Computed values

According to r²SCAN, La2 Rh4 Sc1 Si3 [P4̄m2, tetragonal] has a Re(ε) at 633 nm of 6.5 and an absorptive part ε2 of the complex permittivity for 633 nm light of 16.
At the HSE06 level, a neutral S vacancy (5-fold site) in RbLiCdS2 [C2/m] (30-atom cell) shows a calculated widest gap in the density of states around EF of 2.112 eV and a calculated energy gap between occupied and unoccupied states of 2.112 eV.
At the r²SCAN level, the MgTl/a-ZrO₂ interface (remark: a learned potential made the glass; this method failed a lab check: effective work function on HfO₂) shows an effective metal work function of 3.599 eV.
According to r²SCAN+rVV10, the interface between Cu(001) and wolframite-structured InTaO₄(010) has an interfacial separation of 1.84 Å.
At the MACE-MPA-0 (machine-learned potential) level, AlB2-type yttrium diboride [P6/mmm, hexagonal] shows a wavenumber of the lowest-lying optical phonon at the Brillouin zone centre (negative if imaginary) of 324.0 cm⁻¹.
At the r²SCAN with HSE06 band edges level, a zinc vacancy in ordered Ba₁.₅Sr₀.₅ZnWO₆ [R3m, rhombohedral] (under growth conditions most conducive to the defect, on the 3a site at (0, 0, 0.63)) shows a ΔEf(q = +2) with the Fermi energy at the VBM of 0.96 eV, a ΔEf(q = +1) with the Fermi energy at the VBM of 2.07 eV, a ΔEf(q = 0) with the Fermi energy at the VBM of 3.97 eV and a ΔEf(q = -2) with the Fermi energy at the VBM of 5.43 eV.
At the r²SCAN level, Pt7Cu5 [Pmm2] shows a width of the hyperbolic energy window of 0.00 eV, a metric chroma (C*) of 5, a lightness index L* of 86, a CIE a* of 1, a yellowness (b*) of 5 and a minimum principal-axis plasma energy ħω_p,min of 4.18 eV.
According to vdW-DF2, Co4 Nb1 Ti1 [F4̄3m, cubic] has a calculated energy gap of 0.0 eV.
At the r²SCAN level, Hf3 Mo2 Pt1 [P3̄m1, trigonal] shows a N(EF) of 0.72 per eV per atom.
According to r²SCAN, N3 W1 Y1 [C2/c, monoclinic] has a C44 of 42.3 GPa, a C55 of 50.4 GPa, a C66 of 58.0 GPa, a C15 of 28.0 GPa, a C25 of 24.5 GPa and a C35 of 31.5 GPa.
At the r²SCAN level, Ga1 H1 Y1 [Cmcm, orthorhombic] (spin-orbit: if heavy) shows a minimum over directions of the phonon-limited resistivity ρ at 300 K (r2SCAN, with SOC correction if any) of 23.33 μΩ·cm, a ratio of worst-direction to best-direction resistivity in r2SCAN, after any SOC correction of 1.57, an electron-phonon resistivity at 77 K in the Ziman approximation of 4.83 μΩ·cm, a (1/ρ)(dρ/dT) of the phonon-limited resistivity at 300 K in r2SCAN with any SOC correction of 0.397 % per K, a Drude momentum relaxation time of electrons at 300 K in r2SCAN, with any spin-orbit coupling correction included of 8.3 fs and a Drude plasma frequency from r2SCAN, SOC-corrected where applicable of 4.51 eV.
According to r²SCAN+rVV10, ordered La₂Sn₀.₅Si₀.₅Te [P2/m, monoclinic] has an absorption cross section per unit volume of a small sphere in water from 400 to 700 nm of 15 μm²/μm³ and an absorption cross section per unit volume of a small sphere in water from 700 to 1350 nm of 7.0 μm²/μm³.
At the r²SCAN+rVV10 shifted to the HSE06 gap level, Br6 Cl2 Pb1 Sr3 [C2/m, monoclinic] shows a direct absorption edge (α = 1 μm⁻¹) of 4.82 eV, a calculated excess of the optical onset over the energy gap of 0.13 eV, a direct absorption edge (α = 10 μm⁻¹) of 5.04 eV, a direct absorption coefficient at 589 nm of 0.00 per μm and a limiting efficiency of a 0.5-micrometre-thick solar cell based on the direct absorption spectrum of 0.0 %.
At the HSE06 level, a silicon vacancy in N2 Si1 Sr1 [P2₁/c, monoclinic] shows an E(+2/+1) - E_VBM of 1.44 eV, an E_CBM - E(+2/+1) of 2.63 eV, an E(-3/-4) - E_VBM of 2.05 eV and an E_CBM - E(-3/-4) of 2.02 eV.
According to r²SCAN + spin-orbit coupling, Cu1 In2 P1 Se2 [I4̄m2, tetragonal] (remark: The undoped crystal's own electrons and holes change the coefficient by 10 μV/K or more up to 10¹⁸ per cm³ at 300 K, up to 10¹⁹ at 600 K and up to 10²⁰ at 900 K, and the second set's often at heavier doping and lower temperature too. Those values, of which some even have their sign reversed, hang on the gap, and on giving electrons and holes the same relaxation time. r2SCAN usually makes a gap too narrow) has an undoped conductivity σ divided by scattering time τ at 600 K of 0.85 ×10¹⁸ per Ω m s and an undoped conductivity σ divided by scattering time τ at 900 K of 2.1 ×10¹⁸ per Ω m s.
At the r²SCAN level, Co3 Ti4 Zn1 [Pmmm, orthorhombic] shows a modulus of rigidity (G) of 77.8 GPa, a Young's modulus of 199 GPa, a Poisson ratio of 0.28, a ρ_calc of 6.51 g/cm3, a bulk modulus of 148 GPa and a universal anisotropic index of 0.48.
According to r²SCAN, beta-VO(PO4) [Pnma] has a square root of the a-axis mean-square displacement of O at 298 K of 0.110 Å, an rms displacement u_rms of O along [010] at T = 298 K of 0.099 Å and a u_rms of O along c at 298 K of 0.100 Å.
At the r²SCAN level, amorphous Si91B9 oxynitride with 90% N (remark: a learned potential made the glass) shows a static relative permittivity εr of 8.042.
According to r²SCAN, Mg1 Pt4 Sn3 Sr2 [P4̄m2, tetragonal] has an imaginary dielectric function ε2 (interband only) at 0.5 eV of 75, an imaginary dielectric function ε2 (interband only) at 0.75 eV of 48, an imaginary dielectric function ε2 (interband only) at 1 eV of 29, an imaginary dielectric function ε2 (interband only) at 1.25 eV of 19, an imaginary dielectric function ε2 (interband only) at 1.5 eV of 16 and an imaginary dielectric function ε2 (interband only) at 2 eV of 8.8.
According to r²SCAN, Bi1 Rh1 Y1 [F4̄3m, cubic] has a lightness (L*) of 66, an a* (CIELAB colour) of 0.00, a CIELAB b* (+ yellow, − blue) of -5 and a C* of 5.
According to r²SCAN + spin-orbit coupling, C₁₀H₉F₂N₃O [P1̄, triclinic] has a spin splitting ΔEVB of 0.00 meV, a valence-band spin-splitting coefficient α of 0.00 eV Å, a CB spin splitting of 0.00 meV and a SOC-induced spin-splitting parameter α (conduction band) of 0.00 eV Å.
At the r²SCAN+rVV10 shifted to the HSE06 gap level, C₂₂H₂₄CuN₁₄O₆ [P1̄, triclinic] shows an index of refraction at 12° to the a-axis for a wavelength of 589 nm of 1.53, a n(589 nm, E nearly ⊥ ac) of 1.83 and a principal refractive index at 589 nm (axis inclined 4° to c) of 1.89.
At the r²SCAN level, Na₂Si₃O₇·H₂O [P2₁/c, monoclinic] shows a CBM effective mass of 0.52 m_e.
According to r²SCAN, Au1 Mg4 Pt1 [P4/mmm, tetragonal] has a modulus of rigidity (G) of 20.8 GPa, a Young's modulus of 56.4 GPa, a Poisson ratio of 0.36, a ρ_calc of 6.46 g/cm3, a bulk modulus of 66.7 GPa and a universal anisotropic index of 0.17.
At the WC level, full-Heusler Co₂MnGa ((111)-plane biaxial strain: -2%) shows a density of states N(E) averaged over approximately EF ± 0.2 eV of 0.539 states/eV per atom, an average vF of 1.924 10⁵ m/s, a spin polarization P close to the Fermi level of 78.43 % and a maximum local spin moment of 2.573 μB. Experiment gives unstrained Co2MnGa (L21, Fm-3m) an ordered moment of 3 μB (for Mn).
According to AM05, Ba3 Bi1 Ca3 H3 Sb2 [R32, rhombohedral] has a ΔEf of -0.8 eV atom⁻¹.
According to DD-RSH-CAM, a hydrogen vacancy in C₁₉H₂₀O [Cmc2₁, orthorhombic] (8b site (0.09, 0.03, 0.13)) has an E(+1/0) - E_VBM of 1.72 eV, an E_CBM - E(+1/0) of 4.25 eV, an E(0/-1) - E_VBM of 4.53 eV and an E_CBM - E(0/-1) of 1.44 eV.
At the r²SCAN+rVV10 level, rock-salt BaTe [Fm-3m] shows a B/G ratio of 1.74, a longitudinal speed of sound of 3.35 km/s, a transverse sound velocity of 1.91 km/s, a mean acoustic wave velocity of 2.13 km/s, a T_Debye of 181 K and a minimum lattice thermal conductivity of 0.32 W/(m·K).
At the r²SCAN level, Ir1 O5 Rb4 [I4, tetragonal] shows an avg. Bader vol. (Rb) of 25.8 Å^3, an avg. Bader vol. (Ir) of 14.0 Å^3 and an avg. Bader vol. (O) of 16.4 Å^3.
At the r²SCAN level, Cr5 Se8 Zn1 [C2/m, monoclinic] shows a ΔEf of -0.8 eV atom⁻¹.
According to r²SCAN+rVV10, Pd(100)/GaTe monolayer has an unrelaxed work of separation W_sep of 1.615 J m⁻², an interfacial spacing of 2.244 Å, a WF of the contact of 5.159 eV and a change in vacuum level upon adsorption of the 2D material of -0.672 eV.
According to HSE06, a defect pair of sodium replacing zinc and an oxygen vacancy in ZnO (zinc(II) oxide) (remark: a level of Na_Zn may be missing) has an E_bind for Fermi level at the valence band maximum (positive = bound) of 1.31 eV, an E_bind for Fermi level in the middle of the gap (positive = bound) of 1.31 eV, an E_bind for Fermi level at the conduction band minimum (positive = bound) of 0.24 eV and an E_bind for neutral pair from neutral constituents (positive = bound) of 2.21 eV.